When IrNiY2 in Fm-3m, No. 225 is calculated with r²SCAN, the color coordinate L* is 70, the redness (a*) is 7, the CIELAB b* is 5 and the CIELAB chroma C* is 8.

We ran r²SCAN on Ga2MgRuSr in P4/mmm, No. 123 and found that its color coordinate L* is 69, its redness (a*) is 2, its CIELAB b* is -3 and its CIELAB chroma C* is 4.

When AlIr5Ti4 in P4/mmm, No. 123 is calculated with r²SCAN, the color coordinate L* is 73, the redness (a*) is -1, the CIELAB b* is -6 and the CIELAB chroma C* is 6.

We ran r²SCAN on Rh7Al in Fm-3m and found that its color coordinate L* is 91, its redness (a*) is -1, its CIELAB b* is 5 and its CIELAB chroma C* is 5.

We ran r²SCAN on As4Ca2Ir3Ni in P-4m2, No. 115 and found that its color coordinate L* is 73, its redness (a*) is 4, its CIELAB b* is 7 and its CIELAB chroma C* is 8.

When PuTe in Fm-3m, No. 225 is calculated with r2SCAN+rVV10, the color coordinate L* is 54, the redness (a*) is 7, the CIELAB b* is -1 and the CIELAB chroma C* is 7.

We ran r²SCAN on L11 CoPt and found that its color coordinate L* is 86, its redness (a*) is 0.00, its CIELAB b* is 3 and its CIELAB chroma C* is 3.

When Be13Ca in Fm-3c, No. 226 is calculated with r²SCAN, the color coordinate L* is 80, the redness (a*) is -4, the CIELAB b* is 7 and the CIELAB chroma C* is 8.